r2SCAN predicts that Cr2SiV (#40) has a worst-axis ρ_0λ of 19.9 ×10⁻¹⁶ Ω m².
r2SCAN predicts that ScHfNi4Ga2 (P-6m2) has a worst-axis ρ_0λ of 19.6 ×10⁻¹⁶ Ω m².
r2SCAN gives CoGa3GeY (#107) a worst-axis ρ_0λ of 84.0 ×10⁻¹⁶ Ω m².
r2SCAN predicts that Ir2Mg2Si3 (#12) has a worst-axis ρ_0λ of 27.4 ×10⁻¹⁶ Ω m².
r2SCAN predicts that HfPd5Zn4 (P4/mmm) has a worst-axis ρ_0λ of 19.1 ×10⁻¹⁶ Ω m².
r2SCAN predicts that GaGe3Pd4Y2 (#115) has a worst-axis ρ_0λ of 20.1 ×10⁻¹⁶ Ω m².
r2SCAN predicts that CuPdSrZn (#160) has a worst-axis ρ_0λ of 31.2 ×10⁻¹⁶ Ω m².
r2SCAN gives ScW5Mo6 (Immm) a worst-axis ρ_0λ of 9.03 ×10⁻¹⁶ Ω m².
r2SCAN gives ScMgB4 (P6/mmm) a worst-axis ρ_0λ of 28.8 ×10⁻¹⁶ Ω m².
r2SCAN gives CaMg4Zn2 (#65) a worst-axis ρ_0λ of 12.7 ×10⁻¹⁶ Ω m².
r2SCAN gives BPt3 (#182) a worst-axis ρ_0λ of 13.6 ×10⁻¹⁶ Ω m².
r2SCAN gives HfRhZr2 (#63) a worst-axis ρ_0λ of 16.7 ×10⁻¹⁶ Ω m².